HISS gives In2AlN2Sb [P3m1] a unit cell volume of 223.8 Å³, a number of formula units Z of 2 and a volume per atom of 18.65 Å³.
DFT (PBEsol) gives Ba3GeS4 [P4/mmm] a cell volume (Z = 1) of 233.0 Å³.
r2SCAN meta-GGA predicts that NaAu2 [Fd-3m] has a unit-cell volume (24 atoms) of 483.1 Å³.
HSE06 hybrid DFT gives Ca2Cu5Co4AuGe4O24 [P222] a unit-cell volume (Z = 1) of 370.4 Å³.
revTPSS gives CaIn3 [Pm-3m] a conventional cell volume (4 atoms) of 99.00 Å³ and a volume per atom of 24.75 Å³.
r2SCAN+rVV10 predicts that Cs4Sb2O5 [Cm] has a unit cell volume of 579.9 Å³ and a number of atoms in the cell of 22.
r2SCAN meta-GGA predicts that ordered ScSb0.5P0.5 [P63/mmc] has a unit-cell volume of 176.1 Å³ and a number of atoms in the cell of 8.
DFT (PBEsol) gives ordered Mg0.25Hg0.5Zn0.25O [Cm] a cell volume V of 228.2 Å³ and a number of atoms in the cell of 16.